formula; space group; system; functional; remark; surface formation energy [J m-2]
La2NiN(101) surface; #63; without spin polarization; r2SCAN; -; 0.8
In2GeTe3(011) surface; #71; -; r2SCAN; perhaps lowered by a distortion; 0.2
Fe12GaSi3; R-3m; (0001) surface; r2SCAN; -; 2.2
TiW2Si6(131) surface; #21; -; r2SCAN; -; 2.0
LaPd6Bi; P4/mmm; (001) surface, ending in half a plane of PdBi over 2 Pd; r2SCAN; -; 1.2
ScPdZn(30-32) surface; #189; -; r2SCAN; -; 1.3
Mg3CdS4; P-43m; (110) surface; r2SCAN; -; 0.6
TiMoCo2Ge2(111) surface; #122; without spin polarization; r2SCAN+rVV10; may be polar; 2.8
Ti3CuAu2(100) surface; #51; -; PBEsol; -; 1.9
Tm2Pt(001) surface; #62; Tm-terminated, with Pt beneath; r2SCAN; -; 1.1
BaZn2Al5(100) surface; #71; 10.6 Å thick; GAM; doubtful: it includes the strain energy of another functional's geometry; 0.8
TlCu2AsS4(100) surface; #121; -; r2SCAN+rVV10; may be polar; 0.2
Cu2SnTe3(100) surface; #44; 4.3 Å thick; r2SCAN+SOC; doubtful: it includes the strain energy of another functional's geometry; 0.3
Mn5As4(310) surface; #215; -; r2SCAN; -; 0.8
K4Li3Tl2Ga3F18; P-3m1; (0001) surface; r2SCAN; -; 0.4
Zr4BN(001) surface; #12; -; r2SCAN; -; 1.6